Calculated properties

## Ba2SrUO6 (space group P21/c)
r2SCAN results
O 2p PDOS per atom integrated over occupied states: 4.9
mean energy of the filled oxygen 2p states measured from the valence band edge: -1.51 eV

## Sn2GeS2Se4, two-dimensional (2D) nanosheet
PBEsol+D3(BJ) results
ionisation energy: 6.0 eV